{"compound": "PbPuO4", "space_group": "Pbcm", "method": "r2SCAN+U", "depth of the opposite-spin VBM below the overall VBM [eV]": 0.12, "absolute difference between majority- and minority-spin CBM energies [eV]": 0.81}
{"compound": "amorphous Lu0.6Si0.4O1.7–4H-SiC interface", "method": "r2SCAN with hybrid band edges", "remark": "a learned potential made the glass", "hole barrier height [eV]": 2.309}
{"compound": "La2Pd3Ge2", "space_group": "C2/m", "method": "DFT-r2SCAN", "absorption cross section per particle volume (C_abs/V) for a small sphere immersed in water, 400 to 700 nm [μm²/μm³]": 15, "absorption cross section per particle volume (C_abs/V) for a small sphere immersed in water, 700 to 1350 nm [μm²/μm³]": 5.1}
{"compound": "Y3RhTe", "space_group": "P21/m", "method": "r2SCAN+rVV10", "number of electrons in occupied 5p states per Te atom": 4.6, "DOS-weighted average of E − E_F over occupied Te 5p states [eV]": -3.79}
{"compound": "copper chromium selenide Cu4CrSe4", "space_group": "I-42m", "system": "T = 300 K", "method": "DFT-r2SCAN", "remark": "metallic, and in good metals electrons carry most of the heat; the lattice part leaves out scattering by electrons, so may be too high", "grain-interior phonon thermal conductivity parallel to a at 100 nm grain size [W/m-K]": 1.5, "lattice contribution to the thermal conductivity along b within one grain of size 100 nm [W/m-K]": 1.5, "lattice thermal conductivity along the c axis within a single 100 nm grain [W/m-K]": 1.4}
{"compound": "LiPaAsN", "space_group": "P4/nmm", "method": "DFT-r2SCAN", "absolute value of eQV_zz/h at the arsenic nucleus [MHz]": 1.74, "highest zero-field quadrupole resonance frequency of the As nuclei [MHz]": 0.870, "V_zz(N) [×10²¹ V/m²]": 0.20, "η_Q(N)": 0.00, "absolute value of eQV_zz/h at the nitrogen nucleus [MHz]": 0.099, "highest zero-field quadrupole resonance frequency of the N nuclei [MHz]": 0.074}
{"compound": "Mg-Bi compound MgBi", "space_group": "P212121", "method": "r2SCAN+rVV10", "calculated E_g^dir [eV]": 0.26, "calculated E_g^SOC [eV]": 0.00}
{"compound": "ZrO2", "system": "Mg migration by the interstitial mechanism, monoclinic, charge +2", "method": "DFT-r2SCAN", "remark": "this method missed its lab check", "ΔE_m for three-dimensional migration [eV]": 2.53}
{"compound": "Si2N2O", "space_group": "Cmc21", "system": "F on O's site next to F on O's site", "method": "DFT-HSE06", "transition level (+2/0) above E_v [eV]": 3.29, "transition level (+2/0) below E_c [eV]": 3.31, "transition level (0/-2) above E_v [eV]": 4.48, "transition level (0/-2) below E_c [eV]": 2.13}
{"compound": "FePt4", "space_group": "R-3m", "method": "DFT-r2SCAN", "fractional change in magnetic moment per fractional change in volume": 0.69, "bulk modulus [GPa]": 246}
{"compound": "Ti-Mo-Bi compound Ti4MoBi2", "space_group": "I4/mcm", "method": "DFT-r2SCAN", "magnetization M [μ_B/atom]": 0.00}
{"compound": "tantalum gallium carbide Ta4GaC3", "space_group": "P63/mmc", "method": "DFT-r2SCAN", "resistivity temperature coefficient α at 300 K [% per K]": 0.41, "electrical resistivity at 77 K [micro-ohm cm]": 4.6, "electrical resistivity ρ at 300 K of a 8 nm wire oriented along the most favourable of the three axes [micro-ohm cm]": 47, "300 K current-weighted mean free path of conduction electrons [nm]": 5.5, "Drude relaxation time at 300 K [fs]": 9.2, "Wiedemann–Franz estimate of κ_e at T = 300 K [W/m-K]": 22}